## BiScO2 (space group Pmmn)
r2SCAN+rVV10 results
mass per unit volume: 6.41 g/cc
ΔE vs. competing phases: 187 meV per atom
atomisation energy per atom: 5.65 eV/atom
total DOS at the Fermi energy: 0.16 per eV per atom

## amorphous 53.7HfO$_{2}$-32ZrO$_{2}$-7.4Ta$_{2}$O$_{5}$-6.9Al$_{2}$O$_{3}$ (mol%)
r2SCAN+rVV10 results
remark: a learned potential made the glass
dens.: 7.54 g/cc

## amorphous 73Ta$_{2}$O$_{5}$-19.8HfO$_{2}$-7.2Ga$_{2}$O$_{3}$ (mol%)
r2SCAN+rVV10 results
remark: a learned potential made the glass
mass density ρ$_{m}$: 7.568 g/cc
modulus of elasticity: 102.640 GPa
average cation coordination number: 5.663
average bond distance: 1.970 angstrom
formation energy per atom (E$_{form}$): -3.030 eV/atom

## CaCuNiTe$_{3}$ (space group P3)
r²SCAN results
mass per unit volume: 5.87 g/cc
ΔE vs. competing phases: 87 meV per atom
atomisation energy per atom: 3.57 eV/atom
total DOS at the Fermi energy: 0.42 per eV per atom

## AlFe$_{8}$Hf$_{2}$Nb (space group R3m)
r²SCAN results
mass per unit volume: 9.29 g/cc
ΔE vs. competing phases: 31 meV per atom
atomisation energy per atom: 5.19 eV/atom
total DOS at the Fermi energy: 0.55 per eV per atom

## Ge$_{3}$Ni$_{2}$Sc (space group I4/mmm)
GGA-PBEsol results
mass per unit volume: 6.89 g/cc
ΔE vs. competing phases: 23 meV per atom
total DOS at the Fermi energy: 0.52 per eV per atom

## RuS$_{8}$Ta$_{3}$ (space group Imm2)
r2SCAN+rVV10 results
mass per unit volume: 6.59 g/cc

## LuMgRbS$_{3}$ (space group Cmcm)
r²SCAN results
mass per unit volume: 4.02 g/cc
ΔE vs. competing phases: 53 meV per atom
atomisation energy per atom: 4.52 eV/atom

## gallium orthoarsenate (space group P$\bar{4}$2$_{1}$m)
r²SCAN results
mass per unit volume: 6.09 g/cc
ΔE vs. competing phases: 41 meV per atom
atomisation energy per atom: 4.45 eV/atom
experiment: GaAsO4 (hexagonal, P3121): density = 4.2 g/cm³ (calculated from X-ray cell)

## C$_{8}$Ge$_{4}$Si$_{3}$Sn (space group Fmm2)
HSE results
mass per unit volume: 5.243 g/cc
average nearest-neighbor distance: 1.939 angstrom
cell parameter a: 6.419 angstrom
cell length b: 6.424 angstrom
cell length c: 18.11 angstrom
mean bond length at the Si site for 4-fold coordination: 1.907 angstrom

## LuTe$_{2}$ (space group P$\bar{3}$m1)
r2SCAN+D4 results
mass per unit volume: 7.16 g/cc
ΔE vs. competing phases: 207 meV per atom
total DOS at the Fermi energy: 0.71 per eV per atom

## B$_{4}$BaC$_{4}$Sr (space group I422)
r²SCAN results
mass per unit volume: 4.15 g/cc
ΔE vs. competing phases: 35 meV per atom
atomisation energy per atom: 6.21 eV/atom

## NbTa$_{3}$W (space group I4mm)
r²SCAN results
mass per unit volume: 15.53 g/cc
ΔE vs. competing phases: 16 meV per atom
atomisation energy per atom: 7.69 eV/atom
total DOS at the Fermi energy: 1.10 per eV per atom

## amorphous 19.1Al$_{2}$O$_{3}$-35.5TiO$_{2}$-32.9ZrO$_{2}$-12.5La$_{2}$O$_{3}$ (mol%)
r2SCAN+rVV10 results
remark: a learned potential made the glass
dens.: 4.75 g/cc

## Cu$_{8}$F$_{60}$MnTa$_{10}$ (space group P$\bar{1}$)
r2SCAN+U results
mass per unit volume: 3.06 g/cc
ΔE vs. competing phases: 63 meV per atom

## Sc5Si3 (space group P63/mcm)
GGA-PBEsol results
mass per unit volume: 3.36 g/cc
ΔE vs. competing phases: -81 meV per atom
total DOS at the Fermi energy: 0.67 per eV per atom
experiment: density = 3.3 g/cm³ (Mn5Si3 type)

## Be$_{15}$In$_{2}$Mg$_{7}$Te$_{24}$ (space group P1)
r²SCAN results
mass per unit volume: 4.66 g/cc
ΔE vs. competing phases: 89 meV per atom
atomisation energy per atom: 3.22 eV/atom

## Co$_{3}$Th (space group R$\bar{3}$m)
r²SCAN results
mass per unit volume: 11.23 g/cc
ΔE vs. competing phases: 54 meV per atom
atomisation energy per atom: 5.07 eV/atom

## AsGePZn (space group I2$_{1}$2$_{1}$2$_{1}$)
r²SCAN results
mass per unit volume: 4.78 g/cc
ΔE vs. competing phases: 7 meV per atom
atomisation energy per atom: 3.15 eV/atom

## Au$_{3}$Ba$_{7}$Sr (space group Cm)
r2SCAN+rVV10 results
mass per unit volume: 4.87 g/cc

## černýite (CCdTS)
r²SCAN results
mass per unit volume: 4.76 g/cc
ΔE vs. competing phases: 6 meV per atom
atomisation energy per atom: 3.52 eV/atom
experiment: density = 4.77 g/cm³ (tetragonal, X-ray density)

## Rh$_{2}$ScZr$_{2}$ (space group I4/mmm)
r²SCAN results
mass per unit volume: 7.90 g/cc
ΔE vs. competing phases: 0 meV per atom
atomisation energy per atom: 6.04 eV/atom
total DOS at the Fermi energy: 0.54 per eV per atom

## Gd$_{2}$O$_{5}$Zn$_{2}$ (space group I$\bar{4}$2d)
r²SCAN results
mass per unit volume: 6.96 g/cc
ΔE vs. competing phases: 143 meV per atom
atomisation energy per atom: 5.45 eV/atom

## AlGa$_{2}$Ir$_{2}$LaY (space group Cm), 2 + 2 superlattice
r²SCAN results
mass per unit volume: 9.310 g/cc
average nearest-neighbor distance: 2.681 angstrom
cell parameter a: 10.37 angstrom
cell length b: 4.144 angstrom
cell length c: 13.56 angstrom
lattice angle β of the conventional cell: 107.6 deg